formula & symmetry & case & method & remark & result & measured \\
\hline
SnAu₃Pd₁₂ & P4/mmm, No. 123 & - & r2SCAN meta-GGA & - & states at Fermi level with spin-orbit coupling 0.94 per eV per atom & - \\
Hg₂CuCs₃F₉ & C2/m, No. 12 & - & r2SCAN meta-GGA & - & distance to the next valence band of its spin 0.53 eV & - \\
MgGeP2 & I-42d & +2.4% uniaxial strain along [001], other dimensions held & r2SCAN meta-GGA & - & theoretical band gap 1.81 eV & unstrained MgGeP2 (sphalerite, F-43m): band gap 2.0 eV \\
CuMg₃Y & Cmmm, No. 65 & - & r2SCAN meta-GGA & - & absorption of a small sphere in water (400 to 700 nm) 23 μm²/μm³; absorption of a small sphere in water (700 to 1350 nm) 3.7 μm²/μm³ & - \\
Ac₂Ca₃Sb₃O₁₄ & C2/m, No. 12 & - & r2SCAN meta-GGA & - & resistivity times mean free path along worst axis 750 ×10⁻¹⁶ Ω m²; spin polarisation of current -100 % & - \\
Ga₂CuAgO₄ & P6̄m2, No. 187 & holes in the valence band & HSE06 with spin–orbit coupling & - & highest power factor over relaxation time (300 K) 25 ×10¹⁰ W/(m K² s); highest power factor over relaxation time (600 K) 49 ×10¹⁰ W/(m K² s); highest power factor over relaxation time (900 K) 62 ×10¹⁰ W/(m K² s) & - \\
Sc₄La₂Ge₃O₂ & I4/mmm, No. 139 & (101) surface, 4.2 Å slab & r²SCAN+rVV10 & - & surface energy 1.35 J/m² & - \\
Cu2ZnBr4 & P-42m & - & AM05 & - & lowest optical phonon at the zone centre (negative if imaginary) 46.79 cm⁻¹ & - \\
Sn₂AuPd₃La₂ & P3m1, No. 156 & - & r2SCAN meta-GGA & - & permittivity at 633 nm (ε1) 0.83; permittivity at 633 nm (ε2) 8.8 & - \\
Sn₃AgY₂ & Fmmm, No. 69 & - & r2SCAN meta-GGA & - & states at the Fermi level 0.37 per eV per atom & - \\
CdLiCsTe₂ & I4̄m2, No. 119 & - & r2SCAN meta-GGA & - & electronic permittivity by r2SCAN 5.37 & - \\
Hg₂SeO₂F₂ & P2/c, No. 13 & - & r²SCAN+rVV10 & - & electrons per atom (filled shells, F 2p) 5.6; band centre from the valence band top (filled shells, F 2p) -3.13 eV & - \\
lithium iron(III) pyrophosphate & C2, No. 5 & - & r²SCAN+U & - & distance to the next valence band of its spin 0.21 eV & - \\
AgCu₉ & Cmmm, No. 65 & - & r2SCAN meta-GGA & - & resistivity times mean free path along worst axis 7.81 ×10⁻¹⁶ Ω m² & - \\
RuAsTe & P2₁/c, No. 14 & at 600 kelvin & r2SCAN meta-GGA & - & frequency below which heat is carried in 100 nm grains (50%) 94 cm-1; frequency below which heat is carried in 100 nm grains (90%) 175 cm-1 & - \\
LuKTe₂ & P6₃/mmc, No. 194 & - & r²SCAN+rVV10 & - & nearest neighbours (Lu–Te) 3.04 Å; nearest neighbours (K–Te) 3.48 Å & - \\
In₂PtPd₆ & Fmmm, No. 69 & - & r2SCAN meta-GGA & - & theoretical band gap 0.00 eV & - \\
Ni₃Fe₂Mn & P4/mmm, No. 123 & (101) surface, 4.8 Å slab & HSE06 hybrid DFT & - & density of states within about 0.2 eV of the Fermi level 0.339 states/eV per atom; spin polarisation near the Fermi level -30.30 %; largest spin moment on one atom 4.097 μB & - \\
Ta₂RuO₇F & Cmmm, No. 65 & - & r2SCAN meta-GGA & - & distance to the next valence band of its spin 0.00 eV & - \\
cubic diamond (carbon) & - & native carbon interstitial adjacent to a substitutional arsenic atom & HSE06 hybrid DFT & - & binding energy (positive if they attract) (As_C(+1) + C_i(+1) → As_C–C_i(+2)) 0.33 eV; binding energy (positive if they attract) (As_C(+1) + C_i(0) → As_C–C_i(+1)) 1.37 eV; binding energy (positive if they attract) (As_C(+1) + C_i(-1) → As_C–C_i(0)) 4.25 eV; binding energy (positive if they attract) (As_C(0) + C_i(-1) → As_C–C_i(-1)) 5.10 eV & - \\
RuTmB₂ & Pnma, No. 62 & (100) surface, outermost layer Ru, subsurface 2 B & r2SCAN meta-GGA & - & surface energy 2.47 J/m² & - \\
CdPbBr₂I₂ & C2/m, No. 12 & two-dimensional (2D) nanosheet, 3L & rVV10 & - & surface ionization energy 6.50 eV & - \\
CuNiSrGe & P6₃mc, No. 186 & - & PET-OMat-S (machine-learned potential) & - & elastic constant C44 14.09 GPa; highest zone-centre vibration of the computed cell 236.5 cm⁻¹; Poisson's ratio (Hill average) 0.295; longitudinal speed of sound in a polycrystal 4.134 km/s; transverse speed of sound in a polycrystal 2.229 km/s; elastic Debye temperature 272.4 K & - \\
Ag₂Pd₉Sb & P4/mmm, No. 123 & - & r2SCAN meta-GGA & - & unscreened plasma energy of free electrons 3.23 eV; least unscreened plasma energy over polarisations 3.10 eV; plasmonic quality −ε1/ε2 at 633 nm 0.55; sunlight absorbed by an opaque piece 32 %; daylight through a 10 nm film 25 %; width of hyperbolic range 0.00 eV & - \\
amorphous Zr50La38Si12 oxide & - & - & r²SCAN+rVV10 & a learned potential made the glass & mean Born charge (La) 4.21 e; mean Born charge (O) -2.49 e; mean Born charge (Si) 3.39 e; mean Born charge (Zr) 4.97 e & - \\
Pd₂LaGe₂ & P4/nmm, No. 129 & - & r2SCAN meta-GGA & - & resistivity times mean free path along worst axis 30.6 ×10⁻¹⁶ Ω m² & - \\
TiSi2 on BAs(110) & - & - & r2SCAN meta-GGA & - & interface energy 1.04 J/m² & - \\
SrCaSi & Pnma & Eu on Ca's site & r²SCAN with HSE06 band edges & - & transition level above valence band (+1/0) 0.20 eV; transition level below conduction band (+1/0) 0.66 eV & - \\
ordered Ba₀.₅Ca₀.₅Nb₂O₆ & P4/mmm, No. 123 & - & r2SCAN meta-GGA & - & distance to the next valence band 0.00 eV & - \\
MoZrS₄ & R3m, No. 160 & - & GFN1-xTB (tight binding) & doubtful: it relaxed to a cell whose proportions differ from the given one's by over 8% & lowest optical phonon at the zone centre (negative if imaginary) 24.31 cm⁻¹ & - \\
C₅H₁₃N₃O₅ & P2₁, No. 4 & - & r²SCAN+rVV10 & - & energy above hull 259 meV/atom; cohesive energy 4.21 eV/atom; density 1.53 g/cm³ & - \\
In2STe2 & Cm & - & DFT (PBEsol) & doubtful & static dielectric constant 14.4 & - \\